DFT results

- AlB$_{2}$O$_{4}$(OH) (P2$_{1}$/c): r2SCAN K$_{0}$ 187 GPa
- Sc$_{4}$CoGe$_{8}$ (Pmm2): r2SCAN K$_{0}$ 90 GPa
- RbVP$_{2}$O$_{7}$ (rubidium vanadium(III) diphosphate) (P2$_{1}$/c): r²SCAN+U K$_{0}$ 61 GPa
- Hf$_{2}$Ni$_{12}$Si$_{7}$ (P$\bar{3}$): r2SCAN K$_{0}$ 198 GPa
- SnSb$_{2}$Te$_{3}$ (P$\bar{3}$m1): r²SCAN+rVV10 K$_{0}$ 35 GPa
- AgHg$_{2}$AlSe$_{4}$ (I$\bar{4}$2m): r²SCAN+rVV10 K$_{0}$ 56 GPa
- La$_{2}$AlB$_{10}$ (I$\bar{4}$m2): r2SCAN K$_{0}$ 137 GPa
- VIrSi (P$\bar{6}$m2): r2SCAN K$_{0}$ 212 GPa
- FrCs$_{3}$CuBr$_{3}$ (Amm2): PBEsol K$_{0}$ 11 GPa
- Mn$_{3}$Fe$_{5}$Co (Imm2): PET-OMat-S (machine-learned potential) K$_{0}$ 159 GPa
- MgSiO3 (C2/m): PET-OMAD-S+D3(BJ) (machine-learned potential) K$_{0}$ 143 GPa [experiment: MgSiO3 (orthorhombic perovskite, Pnma): bulk modulus 245 GPa (Brillouin spectroscopy)]
- La$_{5}$CrPb$_{3}$ (P$\bar{6}$2m): r2SCAN K$_{0}$ 48 GPa
- Sc3MgIr4 (R-3m): r2SCAN K$_{0}$ 173 GPa
- Ba$_{2}$MnO$_{4}$ (I4/mmm): r²SCAN+U K$_{0}$ 109 GPa
- Cs$_{4}$KHg$_{3}$F$_{12}$ (Im$\bar{3}$m): r2SCAN K$_{0}$ 44 GPa
- C4H3N2O3PZn (P21/c): r²SCAN+rVV10 K$_{0}$ 30 GPa
- SrRuTeO$_{6}$ (P$\bar{3}$1c): MACE-MPA-0+D3(BJ) (machine-learned potential) K$_{0}$ 83 GPa
- Sc$_{8}$ZnGa$_{2}$ (C2/m): r2SCAN K$_{0}$ 66 GPa
- ordered In$_{2}$Te$_{0.5}$S$_{0.5}$ (Cm), 1 + 1 superlattice: PET-MAD-S 1.6 (machine-learned potential) K$_{0}$ 33 GPa
- TiNbSe (P4/nmm): r²SCAN+rVV10 K$_{0}$ 71 GPa
- Hf$_{3}$AlC$_{2}$ MAX phase: r2SCAN K$_{0}$ 165 GPa
- Ba$_{5}$Mg$_{2}$Sb$_{5}$F (Cmcm): r²SCAN+rVV10 K$_{0}$ 37 GPa
- CoNiTe$_{2}$O$_{2}$ (P4mm): PBEsol K$_{0}$ 104 GPa
- wakefieldite (yttrium orthovanadate): r2SCAN K$_{0}$ 139 GPa [experiment: bulk modulus 138 GPa]